Crystal	Space group	Functional	Remark	Result
orthorhombic LiMnO2	-	LAK	-	total spin moment 0.00 μB per formula unit
La6IrAu2	P21/c	r2SCAN	-	total spin moment 0.5 μB per formula unit
Ag3SO4	Fm-3m	r2SCAN+D4	-	net magnetic moment 0.00 μB per formula unit
CaCu5	P6/mmm	r2SCAN	-	total magnetic moment 0.00 μB per formula unit
KMnF3	P4/mmm	optB88-vdW	-	magnetic moment per formula unit 0.00 μB
NaSrCoF6	P1	r2SCAN	another spin order may be lower	total spin moment 4.00 μB/formula unit
CsO3	P2_1/c	r2SCAN	the magnetic order is undecided	net moment per formula unit 0.00 μB
Mg16Sn8Ge8P31N	P1	r2SCANh	-	M_tot per f.u. 0.00 μ_B
Co2Pd2PtMn4	C2/m	r2SCAN	another spin order may be lower	net magnetic moment 19.24 μB/formula unit
NaLu6Sn2N9	P-31m	r2SCAN+rVV10	-	net magnetic moment 0.00 μB/formula unit
Ca5Bi3	P6_3/mcm	r2SCAN	-	total magnetic moment per formula unit 0.93 μB
Y3Co2Ga	P4/mmm	LDA (VWN)	doubtful; other calculations of this phase find no net moment	total magnetic moment 0.73 μB per formula unit
TaCrNi6	Pmm2	PBEsol	-	total magnetic moment 0.00 μB/formula unit
Co2Ag	I4/mmm	WC	another spin order may be lower	total spin moment per formula unit 3.21 μB
ScHf2Ta4Nb8	I4/m	r2SCAN	-	M_tot per f.u. 0.00 μ_B
cubic InAs	F-43m	HSEsol	-	total magnetic moment 0.00 μB/formula unit
Mn3Co3Ni2N2	P4mm	PBEsol	another spin order may be lower	magnetic moment 11.85 μB per formula unit
Cr3MnSe8	R-3m	rev-vdW-DF2	-	magnetic moment per formula unit 9.59 μB
Fe3CoPtNi5	Pm	PBEsol	another spin order may be lower	total spin moment 13.53 μB/formula unit
InAlTe2	I4/mcm	HSE06	-	magnetic moment per formula unit 0.00 μB
NaH2P3O6F6	Cmc2_1	r2SCAN+rVV10	-	net moment per formula unit 0.00 μB
zinc-blende MgSe	-	HSE06+D3	-	net magnetic moment 0.00 μB per formula unit
Sr2Co2O5	Pmmm	r2SCAN	-	total magnetic moment per formula unit 0.00 μB
ScGa2CrSe6	Cm	r2SCAN+rVV10	-	net moment per formula unit 0.00 μB
HgZnO2	R-3m	r2SCAN	-	total magnetic moment per formula unit 0.00 μB
SrFe2O6	P-31m	r2SCAN+U	-	M_tot per f.u. 0.00 μ_B
L10 FePt	P4/mmm	SCAN+rVV10	-	total magnetic moment 3.5 μB/formula unit
CuCrS2	P63/mmc	vdW-DF	another spin order may be lower	magnetic moment 3.0 μB per formula unit
CuRu3O12	R3c	r2SCAN+U	the magnetic order is undecided	total magnetic moment 1.00 μB/formula unit
Cu3Sn4O12	Im-3	r2SCAN	-	total magnetic moment per formula unit 1.00 μB
TbHgPb	P6_3mc	r2SCAN	4f moments left out	magnetic moment 0.00 μB per formula unit
FeCo2Ni4	R3m	PBEsol	another spin order may be lower	total spin moment 8.30 μB/formula unit